Calculated properties

Ba4BiSb3O10 in P1 / DFT (r2SCAN) / mean Sb–neighbor distance (4 nearest neighbors): 2.155 Å